Simulation summary

K3AcBi2S6 (C2/m) by r2SCAN+rVV10 => high-frequency edge of the phonon DOS 274 cm^-1, maximum ω$_{LO}$(Γ) 274 cm^-1, mean phonon frequency 145 cm^-1, Debye temperature from the mean lattice vibrational frequency 279 K, maximum phonon gap 0 cm^-1, ZPE 27.1 meV per atom
PrCr$_{2}$Si$_{2}$C (P4/mmm) by r²SCAN => high-frequency edge of the phonon DOS 625 cm^-1, mean phonon frequency 284 cm^-1, Debye temperature from the mean lattice vibrational frequency 545 K, maximum phonon gap 73 cm^-1, ZPE 52.8 meV per atom, isochoric specific heat capacity (298 K) 0.402 J/g·K
Mg(H$_{2}$SO$_{4}$)$_{2}$(HSO$_{4}$)$_{2}$ (P2$_{1}$/c) by r2SCAN+rVV10 => high-frequency edge of the phonon DOS 3137 cm^-1, maximum ω$_{LO}$(Γ) 3137 cm^-1, mean phonon frequency 772 cm^-1, Debye temperature from the mean lattice vibrational frequency 1481 K, maximum phonon gap 1284 cm^-1, ZPE 143.6 meV per atom
Ag2P3 (C2/m) by r²SCAN => high-frequency edge of the phonon DOS 474 cm^-1
VPd$_{3}$ (Pm-3m) by r²SCAN => high-frequency edge of the phonon DOS 247 cm^-1, mean phonon frequency 149 cm^-1, Debye temperature from the mean lattice vibrational frequency 286 K, maximum phonon gap 0 cm^-1, ZPE 27.8 meV per atom, isochoric specific heat capacity (298 K) 0.257 J/g·K
Na4BiIn3S8 (R-3m) by r²SCAN => high-frequency edge of the phonon DOS 312 cm^-1, maximum ω$_{LO}$(Γ) 312 cm^-1, mean phonon frequency 170 cm^-1, Debye temperature from the mean lattice vibrational frequency 325 K, maximum phonon gap 0 cm^-1, ZPE 31.5 meV per atom
CaIn2O4 (Fd-3m) by r²SCAN => high-frequency edge of the phonon DOS 600 cm^-1, mean phonon frequency 315 cm^-1, Debye temperature from the mean lattice vibrational frequency 605 K, maximum phonon gap 0 cm^-1, ZPE 58.6 meV per atom, isochoric specific heat capacity (298 K) 0.423 J/g·K
Rb4PbBr6 (R-3c) by r2SCAN+rVV10 => high-frequency edge of the phonon DOS 142 cm^-1, maximum ω$_{LO}$(Γ) 142 cm^-1, mean phonon frequency 74 cm^-1, Debye temperature from the mean lattice vibrational frequency 141 K, maximum phonon gap 0 cm^-1, ZPE 13.7 meV per atom
double perovskite Ca$_{2}$MgTeO$_{6}$ by r²SCAN => high-frequency edge of the phonon DOS 763 cm^-1, maximum ω$_{LO}$(Γ) 763 cm^-1, mean phonon frequency 368 cm^-1, Debye temperature from the mean lattice vibrational frequency 706 K, maximum phonon gap 52 cm^-1, ZPE 68.4 meV per atom
Ba$_{3}$Sc$_{2}$Bi$_{4}$ (C2/m) by r2SCAN+rVV10 (remark: may be too low, without LO-TO splitting) => high-frequency edge of the phonon DOS 240 cm^-1
MgHgSe2 (Pmn21) by r2SCAN+rVV10 => high-frequency edge of the phonon DOS 309 cm^-1, maximum ω$_{LO}$(Γ) 309 cm^-1, mean phonon frequency 146 cm^-1, Debye temperature from the mean lattice vibrational frequency 280 K, maximum phonon gap 82 cm^-1, ZPE 27.1 meV per atom